Calculated properties

DFT-PBEsol run on A15 Nb3Ge in Pm-3n, No. 223 finished: density of states within about 0.4 eV of the Fermi level = 1.093 states/eV per atom
DFT-r2SCAN run on V4AuGaC2 in P-6m2, No. 187 (remark: metallic, and in good metals electrons carry most of the heat) finished: electronic thermal conductivity by Wiedemann Franz at 300 K = 29 W/(m K), bulk over shear modulus = 1.75, longitudinal sound speed = 6.41 km/s, transverse sound speed = 3.65 km/s, mean sound speed = 4.06 km/s, Debye temperature = 527 K, minimum lattice thermal conductivity = 1.5 W/(m K)
DFT-r2SCAN run on Ni7PtSi8 in P-1, No. 2, V_Si× center, site 2i at 0.21 0.62 0.14, Si-rich finished: unrelaxed formation energy = 1.68 eV, change of net moment = 0.0 μB
DFT-r2SCAN run on CaIrGa2Al2 in Pmma, No. 51 finished: field gradient Vzz (Ca) = -2.50 ×10²¹ V/m², field gradient's asymmetry (Ca) = 0.77, quadrupole coupling size (Ca) = 2.47 MHz, highest NQR line (Ca) = 0.496 MHz, field gradient Vzz (Ga) = 4.34 ×10²¹ V/m², field gradient's asymmetry (Ga) = 0.53
DFT-r2SCAN run on Li2TaVSe4 in P-6m2, No. 187 finished: mean Bader charge (Li) = 0.89 e, mean Bader charge (Ta) = 1.45 e, mean Bader charge (V) = 1.33 e, mean Bader charge (Se) = -1.14 e
r²SCAN+U run on Cs2GaCrF6 in Fm-3m, No. 225 finished: calculated least direct gap = 4.04 eV
HSEsol run on NaZnI3 in C2/m finished: calculated band gap = 3.3 eV
DFT-r2SCAN run on Ho2AlSi2 in Immm, No. 71 finished: plasma energy (a) = 3.7 eV, plasma energy (b) = 5.0 eV, plasma energy (c) = 3.2 eV